Calculated properties

Cu3Mn (space group Pmmm)
functional: GGA-PBEsol
volume of the conventional unit cell (Z = 1): 47.09 Å³

tetragonal Sn2PdSc3 (space group P4/mmm)
functional: r²SCAN+D3(BJ)
volume of the unit cell (6 atoms): 124.0 Å³

tetragonal GaAlAs2O8 (space group I-4m2)
functional: PBEsol+D3
unit cell volume (24 atoms): 246.7 Å³
volume per atom: 10.28 Å³

monoclinic Zr2ScTe4 (space group C2/m)
functional: r²SCAN+rVV10
unit cell volume (Z = 2): 384.9 Å³
volume per atom: 27.49 Å³

cubic Au3V (space group Pm-3m)
functional: GGA-PBEsol
cell volume V (4 atoms): 66.41 Å³

tetragonal Pd4La2CaSb3 (space group P-4m2)
functional: r²SCAN
unit cell volume: 235.3 Å³
number of formula units Z: 1

hexagonal Ge3C2Si (space group P6_3/mmc)
functional: r²SCAN
conventional cell volume: 153.7 Å³
number of formula units Z: 2

NbSn2 (space group I4/mmm)
functional: r²SCAN+rVV10+SOC
unit cell volume (6 atoms): 123.0 Å³